| Compound | Space group | Case | Method | Result |
|---|---|---|---|---|
| Se₂Te | C2/m, no. 12 | two-dimensional (2D) nanosheet, 2-layer slab | G0W0+BSE | binding energy of the lowest direct exciton 0.323 eV; energy of the lowest bright exciton 1.961 eV |
| ClLiO₂ | Cmcm, no. 63 | P = 3 GPa | G0W0+BSE | binding energy of the lowest direct exciton 2.865 eV; refractive index at 589 nm with excitons 1.662 |